Simulation summary

Crystal, Symmetry, Functional, Remark, Result
BiAl2Te3, P-3m1, r²SCAN+D4, -, magnetic moment 0.00 μB per formula unit
SnZnCuAgTe4, No. 82, r²SCAN+rVV10, -, net magnetic moment 0.00 μB/formula unit
Fe2PdPt, No. 47, LDA, another spin order may be lower, magnetic moment per formula unit 6.5 μB
Nb3Mn, Pm-3n, PBE, -, total magnetic moment per formula unit 0.00 μB
Al3Li2O5, No. 164, r2SCAN, -, magnetic moment 0.00 μB per formula unit
Sb2Po2Te, No. 164, r²SCAN+rVV10, -, net magnetic moment per f.u. 0.00 Bohr magnetons
La2ErO4Cl, No. 123, SOGGA, not the ground state, total magnetic moment 3.00 μB/formula unit
BiTlNaK, No. 216, r²SCAN+rVV10, -, total magnetic moment 0.00 μB per formula unit